Simulation summary

Calculations on SrCuGa (space group P213, #198) with r2SCAN yield a volume of the conventional unit cell (Z = 4) of 283.0 Å³.

With HSE06, we obtain for Gd3GaO6 (space group Cm) a volume of the conventional unit cell of 310.2 Å³ and a number of formula units Z of 2.

With PBEsol, we obtain for WP4 (space group C2/c, #15) a volume of the conventional unit cell of 319.7 Å³ and a number of formula units Z of 4.

Calculations on Cd4B6O13 (space group I-43m, #217) with r2SCAN yield a volume of the conventional unit cell of 475.6 Å³ and a number of formula units Z of 2.

With r2SCAN, we obtain for FeCoPt2 (space group Cmmm, #65) a volume of the conventional unit cell of 436.8 Å³ and a number of formula units Z of 8.

Calculations on BaErAgS3 (space group C2/m) with HSE06 yield a volume of the conventional unit cell of 586.3 Å³ and a number of formula units Z of 4.

With PBE, we obtain for BaSrMo2O6 (space group P4/mmm, #123) a volume of the conventional unit cell of 133.0 Å³, a number of atoms in the cell of 10 and a volume per atom of 13.30 Å³.

With LAK, we obtain for K2SiBr6 (space group I4/m, #87) a volume of the conventional unit cell of 539.5 Å³ and a number of formula units Z of 2.

Calculations on Li2BaSiSTeSe2 (space group Cm, #8) with PET-OMat-S (machine-learned potential) yield a volume of the conventional unit cell of 426.9 Å³ and a number of atoms in the cell of 16.

With MS-PBEl, we obtain for InAl3P2As2 (space group Amm2, #38) a volume of the conventional unit cell of 372.7 Å³, a number of atoms in the cell of 16 and a volume per atom of 23.29 Å³.

With r2SCAN, we obtain for YZrFe4 (space group F-43m) a volume of the conventional unit cell of 378.0 Å³ and a number of atoms in the cell of 24.

Calculations on Pd2CuAl (space group Fm-3m, #225) with r2SCAN yield a volume of the conventional unit cell (Z = 4) of 217.3 Å³.

Calculations on Hf2ZrO6 (space group Pmn21, #31) with r2SCAN yield a volume of the conventional unit cell (Z = 2) of 202.1 Å³.

Calculations on WPt3 (space group P4/mmm) with LDA yield a volume of the conventional unit cell of 59.02 Å³ and a number of atoms in the cell of 4.

With MACE-MPA-0+D3(BJ) (machine-learned potential), we obtain for rubidium tetrafluoromanganate(II) (space group Fmmm, #69) a volume of the conventional unit cell of 520.8 Å³ and a number of formula units Z of 4.

Calculations on HfZr2Mn9 (space group P3m1, #156) with r2SCAN yield a volume of the conventional unit cell (12 atoms) of 191.3 Å³ and a volume per atom of 15.94 Å³.